r2SCAN+U predicts that Ba2FeScO5 [P21/m] has a bulk over shear modulus of 2.30, a longitudinal sound speed of 5.38 km/s, a transverse sound speed of 2.82 km/s, a mean sound speed of 3.16 km/s, a Debye temperature of 377 K and a minimum lattice thermal conductivity of 0.99 W/(m K).
r2SCAN+U gives Sr2FeCrO6 [P1] a mean Bader basin volume (Sr) of 15.2 Å³, a mean Bader basin volume (Fe) of 7.2 Å³, a mean Bader basin volume (Cr) of 6.2 Å³ and a mean Bader basin volume (O) of 11.9 Å³.
r2SCAN+U and HSE06 gives NaTl2MoF6 [Fm-3m] a strongest infrared line of 469 cm-1, a strongest infrared line's intensity of 1158 km/mol, a total infrared intensity of 2194 km/mol and a highest polar longitudinal frequency of 520 cm-1.
DFT (LDA) predicts that Cu2CdGeSe3Te [Cm] (-1% axial strain in the [010] direction) has an energy relative to the unstrained cell of 0.502 meV/atom and a uniaxial stress, positive in tension of -0.690 GPa.
DFT-HSE06 predicts that PuO(OH) [P21/m] has a calculated least direct gap of 2.91 eV.
DFT-r2SCAN gives ordered Ba0.5Ca0.5Ga [Pnma] a nearest neighbours (Ga–Ga) of 2.54 Å, a nearest neighbours (Ca–Ga) of 3.06 Å and a nearest neighbours (Ba–Ga) of 3.50 Å.
r2SCAN shifted to the HSE06 gap predicts that manganese borohydride [P-4n2] has an onset of direct absorption at 1 per μm of 5.51 eV, a calculated onset above band gap of 0.18 eV, an onset of direct absorption at 10 per μm of 5.58 eV, a direct absorption at 589 nm of 0.00 per μm and an efficiency of an ideal solar cell 0.5 μm thick by direct absorption of 0.0 %.
PET-MAD-S 1.6 (machine-learned potential) gives Ta3WS6 [R3] a volume of 17.4 Å³/atom.
HSE06 with spin–orbit coupling gives holes in the valence band of KLiPO3F·H2O [P21/c] (remark: The holes are so heavy that they may hop rather than move in bands, which the calculation assumes) a highest power factor over relaxation time (300 K) of 2.0 ×10¹⁰ W/(m K² s), a highest power factor over relaxation time (600 K) of 1.5 ×10¹⁰ W/(m K² s) and a highest power factor over relaxation time (900 K) of 1.3 ×10¹⁰ W/(m K² s).
r2SCAN+rVV10 gives the Mössbauer hyperfine parameters of 151Eu in K2EuP2S7 [C2] an isomer shift against EuF3 (Eu) of -4.9 mm/s.
DFT-HSE06 gives SrAuZn2Ga [Imm2] a volume of 21.3 Å³/atom.
DFT-r2SCAN predicts that GdAu2O4 [C2/c] has a volume of 13.2 Å³/atom.
DFT-PBEsol predicts that InGaMgO4 [R3m] (+1.6% biaxial strain in the (0001) plane) has a mean electron mass of 0.24 m_e.
DFT-r2SCAN gives CaH4O2Br2 [C2/m] (remark: without LO-TO splitting) a top optical phonon of 3626 cm-1.
HSE06+D3 predicts that a sheet of WSTe [Pmma] (2 layers) has a cleavage energy of 0.38 J/m2.
DFT-r2SCAN gives Ca2CoRhN2 [Pmmm] an energy of formation of -0.71 eV/atom.